Calculated properties

compound, space group, theory, Poisson's ratio (Hill), aggregate compressional wave velocity VP [km/s], "speed of sound (shear waves, polycrystal) [km/s]", θD^el [K]
Cu4PdZr, F-43m, HSE, 0.352, 4.872, 2.326, 325.4
antifluorite lithium selenide, -, LDA, 0.198, 5.008, 3.073, 392.7
C15 Co2Ti, -, GGA-PBEsol, 0.279, 7.043, 3.901, 570.1